Simulation summary

formula & symmetry & functional & remark & result \\
\hline
InGa5N6 & Cm & SevenNet-l3i5 (machine-learned potential) & - & conventional cell volume (24 atoms) 297.6 Å³ \\
SnSiO4 & I-4 & DFT-PBE & - & unit-cell volume 222.2 Å³; number of atoms in the cell 12 \\
pyrochlore iridate Y2Ir2O7 & - & DFT-r2SCAN & - & unit-cell volume (88 atoms) 1048 Å³ \\
Ba2SrCaS4 & P2/m & DFT-HSE06 & - & cell volume V (8 atoms) 231.8 Å³ \\
ZnAlGaSe4 & Imma & GAM & - & cell volume V 649.9 Å³; number of formula units Z 4; volume per atom 23.21 Å³ \\
Rb3NaPu2O9 & P-3m1 & r2SCAN+U & - & cell volume V 240.6 Å³; number of formula units Z 1 \\
BaN3Cl & P21/m & DFT-HSE06 & - & volume of the unit cell 197.1 Å³; number of formula units Z 2 \\
BaMgH4 & Cmcm & DFT-r2SCAN & - & unit cell volume 324.0 Å³; number of formula units Z 4 \\
Rb3In(IO3)6 & P-1 & DFT-r2SCAN & - & unit-cell volume (28 atoms) 489.7 Å³ \\
TiW4Se10 & P-3m1 & rev-vdW-DF2 & - & unit cell volume (15 atoms) 309.6 Å³; volume per atom 20.64 Å³ \\
Ta2NbSi6 & C222 & CHGNet 0.3.0 (machine-learned potential) & - & conventional cell volume (Z = 2) 264.9 Å³ \\
Bi5Sb3Te12 & Pm & GFN1-xTB (tight binding) & doubtful: it relaxed to a cell whose proportions differ from the given one's by over 8% & volume of the conventional unit cell 559.5 Å³; number of formula units Z 1 \\
InGa2Al3N6 & Cm & PET-MAD-S 1.6 (machine-learned potential) & - & cell volume V (Z = 2) 276.4 Å³; volume per atom 11.52 Å³ \\
indium sulfide (In2S3) & Cm & r2SCAN+D3(BJ)-ATM & - & unit cell volume 229.8 Å³; number of formula units Z 2; volume per atom 22.98 Å³ \\
Sr3Al2O6 & R-3 & PBE0 & - & unit cell volume (hexagonal axes) 1519 Å³; number of atoms in the cell 99; volume per atom 15.34 Å³ \\
Mn3Cr4O12 & R3c & r2SCAN+U & - & volume of the conventional unit cell (hexagonal axes, Z = 6) 1130 Å³ \\